1. ScPd4Ga (space group C2/m): r²SCAN EFG tensor eigenvalue Vzz for Sc 0.97 ×10²¹ V/m², ηQ(Sc) 0.77, magnitude of e²qQ/h at the Sc site 5.13 MHz, max. NQR freq. (Sc) 1.03 MHz, EFG tensor eigenvalue Vzz for Ga 1.44 ×10²¹ V/m², ηQ(Ga) 0.78
2. FeRh2In (space group P4/mmm), at 12 GPa: r²SCAN lowest zone-center optical phonon frequency (negative if imaginary) 151.6 1/cm
3. GeLa2Rh4Sn3 (space group P-4m2, no. 115): r²SCAN formation energy from the elements -0.8 eV per atom
4. B2CoFe2Pt (space group Fmm2, no. 42): HSEsol DOS near EF (about ±0.4 eV) 0.299 states/eV per atom, spin polarization ratio near the Fermi energy -40.27 %, highest spin magnetic moment among all atomic sites 2.835 μB
5. PdY2 (space group I4/mmm, no. 139): r²SCAN unscreened Drude plasma frequency ħω_p 4.15 eV, smallest principal Drude plasma energy ħω_p 3.89 eV, lowest plasmon frequency 11.30 eV, negative of the ratio of the real to the imaginary part of the permittivity at 633 nm 0.30, percentage of solar radiation absorbed by an opaque slab 45 %, visible light transmittance of a 10 nm film 34 %
6. Ga4HgSb4Te (space group R3m, no. 160), -2% uniaxial strain along [11-20]: GGA-PBEsol (remark: without LO-TO splitting) ω_max(Γ) 219 1/cm
7. CNb2Pb (space group P63/mmc, no. 194): HSE12 bulk modulus B0 171 GPa
8. O8P2RbW (space group P21/c, no. 14): r²SCAN+U V/N 15 Å^3/atom
9. Ba2MnO6Sb (space group I4/mmm, no. 139): r²SCAN+U energy above the hull (EAH) 0.0 meV per atom, theoretical density 6.74 g/cm³, formation energy with SOC -2.496 eV per atom
10. CuIrTi4 (space group P4/mmm, no. 123): r²SCAN+SOC formation energy from the elements -0.4 eV per atom
11. Ba2HgS3 (space group Pnma, no. 62), (100) slab, Ba termination above S: r²SCAN+rVV10 theoretical Eg,surf 1.64 eV
12. NiPdSb (space group P4/nmm, no. 129): r²SCAN DOS at the Fermi level 0.67 per eV per atom